DFT results

When Li3CeSc2Se6 in C2/m, #12 is calculated with r2SCAN, the Ce 5d electron count per atom (filled states) is 1.9, the Ce 4f electron count per atom (filled states) is 1.3, the band center ε_4f − E_VBM of occupied Ce states is -0.27 eV, the Sc 3d electron count per atom (filled states) is 1.6, the Se 4p electron count per atom (filled states) is 4.9 and the band center ε_4p − E_VBM of occupied Se states is -3.19 eV.
When LiTlGeF6 in P312 is calculated with r2SCAN, the Ge 4p electron count per atom (filled states) is 0.7, the band center ε_4p − E_VBM of occupied Ge states is -5.00 eV, the F 2p electron count per atom (filled states) is 5.6 and the band center ε_2p − E_VBM of occupied F states is -2.99 eV.
When C3H8O6P2Zn in P21/c, #14 is calculated with r²SCAN+rVV10, the Zn 3d electron count per atom (filled states) is 9.9, the band center ε_3d − E_VBM of occupied Zn states is -3.52 eV, the H 1s electron count per atom (filled states) is 0.6, the band center ε_1s − E_VBM of occupied H states is -4.72 eV, the C 2p electron count per atom (filled states) is 3.3 and the band center ε_2p − E_VBM of occupied C states is -3.64 eV.
We ran r²SCAN+rVV10 on K2YUTe4 in P2/m and found that its Te 5s electron count per atom (filled states) is 1.7, its band center ε_5s − E_VBM of occupied Te states is -11.27 eV, its Te 5p electron count per atom (filled states) is 4.8 and its band center ε_5p − E_VBM of occupied Te states is -2.86 eV.